Calculated properties

In3Ga2As2PSb2 [C2]; DFT-r2SCAN; volume of the conventional unit cell 1122 Å³; number of atoms in the cell 40